First-principles data

Formula, Symmetry, Method, Result
CaMo3(BO3)4, C2, r²SCAN+U, mean Ca on-site force constant 94 N/m; mean Mo on-site force constant 411 N/m; mean B on-site force constant 606 N/m; mean O on-site force constant 339 N/m
CdMgSe2, Pmc21, r²SCAN+rVV10, mean Mg on-site force constant 98 N/m; mean Cd on-site force constant 90 N/m; mean Se on-site force constant 115 N/m
Ni3Cs2S4, P63/mmc, r²SCAN+rVV10, mean Cs on-site force constant 35 N/m; mean Ni on-site force constant 189 N/m; mean S on-site force constant 151 N/m
FeCuS2, I-42d, r²SCAN, mean Cu on-site force constant 75 N/m; mean Fe on-site force constant 166 N/m; mean S on-site force constant 152 N/m
MgBa2C6O6N6, R-3, r²SCAN, mean Ba on-site force constant 93 N/m; mean Mg on-site force constant 131 N/m; mean C on-site force constant 846 N/m; mean O on-site force constant 384 N/m; mean N on-site force constant 598 N/m
BiNaF6, R-3, r²SCAN, mean Na on-site force constant 56 N/m; mean Bi on-site force constant 675 N/m; mean F on-site force constant 128 N/m
RbCr(C2O4)2·2H2O, C2/m, r²SCAN+U, mean Rb on-site force constant 30 N/m; mean Cr on-site force constant 444 N/m; mean H on-site force constant 237 N/m; mean C on-site force constant 860 N/m; mean O on-site force constant 461 N/m
eta-carbide Co2Mo4C, -, r²SCAN, mean Mo on-site force constant 214 N/m; mean Co on-site force constant 167 N/m; mean C on-site force constant 259 N/m
NpBr3, P63/m, r²SCAN+rVV10, mean Np on-site force constant 104 N/m; mean Br on-site force constant 68 N/m
α-NdB3O6, -, r²SCAN, mean Nd on-site force constant 217 N/m; mean B on-site force constant 588 N/m; mean O on-site force constant 392 N/m
Bi2Se2S, R3m, r²SCAN+rVV10, mean Bi on-site force constant 90 N/m; mean Se on-site force constant 76 N/m; mean S on-site force constant 74 N/m
BaSO4, Pnma, r²SCAN, mean Ba on-site force constant 88 N/m; mean S on-site force constant 1233 N/m; mean O on-site force constant 351 N/m
Al3Na4Ge3O12Br, P-43n, r²SCAN, mean Na on-site force constant 51 N/m; mean Al on-site force constant 467 N/m; mean Ge on-site force constant 637 N/m; mean O on-site force constant 301 N/m; mean Br on-site force constant 35 N/m
Fe2ScSi2, Pbcm, r²SCAN, mean Sc on-site force constant 166 N/m; mean Fe on-site force constant 198 N/m; mean Si on-site force constant 194 N/m
gamma-MoNa2O4, -, r²SCAN, mean Na on-site force constant 44 N/m; mean Mo on-site force constant 995 N/m; mean O on-site force constant 254 N/m
AgYO3, Pbcm, r²SCAN, mean Ag on-site force constant 429 N/m; mean Y on-site force constant 162 N/m; mean O on-site force constant 188 N/m